DFT results

- Ta2RhPt (space group Cmmm): DFT (r2SCAN) EFG tensor eigenvalue V_zz for Rh 2.55 ×10²¹ V/m²
- Y2Co3Si (space group R-3m): DFT (r2SCAN) EFG tensor eigenvalue V_zz for Y 1.19 ×10²¹ V/m², Y quadrupolar asymmetry parameter η_Q 0.00, EFG tensor eigenvalue V_zz for Co 3.20 ×10²¹ V/m², Co quadrupolar asymmetry parameter η_Q 0.52, abs(C_Q) for Co 32.5 MHz, highest ν_NQR(Co) 6.77 MHz
- BaAgInTe3 (space group P21/m): r²SCAN+rVV10 EFG tensor eigenvalue V_zz for Ag -2.77 ×10²¹ V/m², Ag quadrupolar asymmetry parameter η_Q 0.36, EFG tensor eigenvalue V_zz for Ba 3.38 ×10²¹ V/m², Ba quadrupolar asymmetry parameter η_Q 0.35, abs(C_Q) for Ba 19.3 MHz, highest ν_NQR(Ba) 9.85 MHz
- Ra4ScWReO12 (space group R3m): DFT (r2SCAN) EFG tensor eigenvalue V_zz for Re 5.72 ×10²¹ V/m², Re quadrupolar asymmetry parameter η_Q 0.00, abs(C_Q) for Re 268 MHz, highest ν_NQR(Re) 80.4 MHz